First-principles data

C4H8Cl2GeO2 [C2/c] by r2SCAN+rVV10 => zz component of the Ge electric-field-gradient tensor in its principal axis system 14.7 ×10²¹ V/m², Ge-site field-gradient asymmetry parameter 0.95, magnitude of e²qQ/h at the Ge site 69.7 MHz, highest-frequency Ge NQR line 10.7 MHz, zz component of the O electric-field-gradient tensor in its principal axis system -17.7 ×10²¹ V/m², O-site field-gradient asymmetry parameter 0.77
Zn3Te2Se [I-4m2] by HSE06 => magnetization M 0.0 μ_B/atom
Pb6S2SeTe3 [C2] by r²SCAN => lattice constant a 7.715 Å, cell length b 13.41 Å, c-axis lattice parameter 7.719 Å
Al2Fr3H9 [P63/mmc] by r²SCAN => CBM effective mass 0.48 m₀
CaFeRuNi3 [P6/mmm], 2 + 2 superlattice by r²SCAN => magnetization M 1.1 μ_B/atom
ZnSrB2O5 [C2] by r²SCAN (remark: signs depend on the cell's orientation) => electro-optic coefficient r22 0.57 pm/V, electro-optic coefficient r43 -0.50 pm/V
TiZr2Pb3O9 [P3m1] by r²SCAN => maximum piezoelectric energy-harvesting figure of merit (FOM) 97.3 GPa
CdNi2Ba [R-3m], cell parameters taken from BaRh2Cd by GGA-PBEsol => softest optical mode frequency at q = 0 (negative if unstable) 44.12 cm^-1
Al2AgSr [Cmcm] by r²SCAN => second-order elastic constant C44 23.2 GPa, second-order elastic constant C55 47.2 GPa, second-order elastic constant C66 19.3 GPa
hafnium oxide [Pca21], substitutional Sc impurity at the Hf site neighboring a substitutional Ta impurity at the Hf site by HSE06 (remark: some electrons of Sc_Hf–Ta_Hf(-4) may be the host's own) => metastable (3-/4-) transition level above the valence band 5.38 eV, metastable (3-/4-) transition level below the conduction band 0.71 eV
GaAg2BaF8 [P-1] by r²SCAN => electron density-of-states effective mass 12 m₀, N_c at room temperature 1e+21 cm^-3, energy distance to the next-lowest conduction band with the same spin orientation 2.86 eV, hole effective mass m_p* 13 m₀, hole DOS effective mass 9.0 m₀, VB effective density of states at room temperature 6.8e+20 cm^-3
Mg3Cd2ZnS6 [P-4m2] by PET-MAD-S 1.6 (machine-learned potential) => softest optical mode frequency at q = 0 (negative if unstable) 43.88 cm^-1
Pd4Y3Ge4 [Immm] by r²SCAN => volume 19 Å3/atom
rhombohedral LaGaO3 [R-3c], La on Ga's site by r2SCAN with HSE06 band edges => (+/0) donor level above the valence band 1.02 eV, (+/0) donor level below the conduction band 4.45 eV, (0/-) acceptor level above the valence band 5.29 eV, (0/-) acceptor level below the conduction band 0.18 eV
zircon (ZrSiO4), substitutional F impurity at the O site neighboring a substitutional Y impurity at the Zr site by PBE0 (remark: the host may rearrange around F_O–Y_Zr(-2); the host may rearrange around F_O(-1)) => binding energy of the complex for (F_{O}-Y_{Zr})′′ formed from F_{O}′ + Y_{Zr}′ (> 0 is attractive) -0.13 eV
Li3TmSc2Se6 [C2/m] by r²SCAN => m_e* along b 0.50 m₀, effective electron mass at 6° to the a direction 0.54 m₀, electron mass 6° off the ab-plane normal 0.79 m₀
Bi3Au2CuCa6 [Immm] by r²SCAN => volume 27 Å3/atom
kagome-staircase nickel orthovanadate, substitutional Co impurity at the vanadium site, 1 in every 4 substituted by PBEsol+U => total spin moment per cell 16 Bohr magnetons, largest single-site spin moment (m_max) 3.049 Bohr magnetons
Ge3F8 [P21/c], electron carriers by r2SCAN+SOC => Seebeck coefficient at room temperature and a carrier concentration of 1e+18 cm⁻³ -614 μV K⁻¹, Seebeck coefficient at room temperature and a carrier concentration of 1e+19 cm⁻³ -417 μV K⁻¹, Seebeck coefficient at room temperature and a carrier concentration of 1e+20 cm⁻³ -227 μV K⁻¹, Seebeck coefficient at room temperature and a carrier concentration of 1e+21 cm⁻³ -74 μV K⁻¹
AlTi4PN2 [P-6m2] by r²SCAN => bare Drude plasma energy 2.89 eV, minimum Drude plasma frequency over polarization directions 2.83 eV, lowest plasmon energy 16.49 eV, solar-weighted absorptance of an optically thick sample 44 %, visible light transmission (VLT) through a 10 nm film 19 %, bandwidth of hyperbolic dispersion 0.00 eV
Cs2NaGaI4 [P2/m] by HSE03 => volume 46 Å3/atom
RhSi [P21/c] by r2SCAN+SOC (remark: The undoped crystal's own electrons and holes change the coefficient by 10 μV/K or more up to 10²⁰ per cm³ at 300 K, up to 10²¹ at 600 K and up to 10²¹ at 900 K, and the second set's often at heavier doping and lower temperature too. Those values, of which some even have their sign reversed, hang on the overlap, and on giving electrons and holes the same relaxation time. HSE06 gives these bands no gap) => σ/τ (no doping, third principal direction, T = 300 K) 29 ×10¹⁸ per Ω m s, σ/τ (no doping, third principal direction, T = 600 K) 34 ×10¹⁸ per Ω m s, σ/τ (no doping, third principal direction, T = 900 K) 36 ×10¹⁸ per Ω m s
C10H16Cl4Se [C2/c] by r2SCAN+rVV10 => ratio of bulk modulus to shear modulus 1.77, longitudinal wave speed c_L 3.50 km s⁻¹, transverse sound velocity 1.99 km s⁻¹, average speed of sound 2.21 km s⁻¹, Debye temp. 302 K, minimum lattice thermal conductivity 0.88 W/mK
Ca4LiB3N6 [Im-3m], temp. 600 K by r²SCAN => phonon thermal conductivity of the isotopically pure crystal 2.4 W/mK, κ_ph with boundary scattering for 100 nm grains 2.1 W/mK, constant-volume heat capacity 2.85 MJ/(m³ K)